Simulation summary

formula & symmetry & system & functional & remark & lowest stable charge state q$_{min}$ [e] \\
\hline
HfO$_4$Zr & Pc, no. 7 & scandium–aluminum complex (Sc$_\text{Hf}$–Al$_\text{Hf}$), an ordered alloy & HSE06 & shallow levels aren't counted & -2 \\
rutile O$_2$Sn & P4$_2$/mnm, no. 136 & vacancy–fluorine complex (V$_\text{Sn}$–F$_\text{O}$) & HSE06 & F_O–v_Sn can rearrange into a lower defect; shallow levels aren't counted & -3 \\
bixbyite In$_2$O$_3$ & - & fluorine–gallium complex (F$_\text{i}$–Ga$_\text{In}$) & HSE06 & Ga_In–F_i can rearrange into a lower defect; shallow levels aren't counted & -1 \\